Computed values

Na3MnBr6 (C2/c) by r²SCAN+U+rVV10 shifted to the HSE06 gap -> refractive index at 589 nm (at 45° from c) 1.29, refractive index at 589 nm (along b) 1.62, refractive index at 589 nm (at 43° from a) 1.56
RbLuBeS3 (Cmcm) by r²SCAN shifted to the HSE06 gap -> refractive index at 589 nm (along a) 2.22, refractive index at 589 nm (along b) 2.10, refractive index at 589 nm (along c) 2.22
KVP2S7 (C2) by r²SCAN shifted to the HSE06 gap -> refractive index at 589 nm (along c) 2.14, refractive index at 589 nm (along b) 2.32, refractive index at 589 nm (perpendicular to the bc plane) 2.37
LiPaCl5 (C2/c) by r²SCAN+rVV10 shifted to the HSE06 gap -> refractive index at 589 nm (at 55° from a) 1.66, refractive index at 589 nm (along b) 1.70, refractive index at 589 nm (at 26° from c) 1.70